r²SCAN predicts that CFe2LuSi (space group Cmcm) has a volume of the unit cell (20 atoms) of 260.0 Å³ and a volume per atom of 13.00 Å³.
rVV10 predicts that LuAlCl6 (space group C2) has a cell volume V (Z = 2) of 406.6 Å³.
r2SCAN+rVV10 predicts that WOBr3 (tungsten oxytribromide) (space group C2/m) has a volume of the unit cell of 497.8 Å³, a number of formula units Z of 4 and a volume per atom of 24.89 Å³.
r²SCAN predicts that Na3Cr2PaSe6 (sodium chromium protactinium selenide) (space group C2/m) has a volume of the unit cell of 551.3 Å³ and a number of atoms in the cell of 24.